Simulation summary

Fe3Al (triiron aluminide) (space group P4/mmm), (001) facet, slab: large by RPBE => DFT (RPBE) adsorption energy for N* -0.78 eV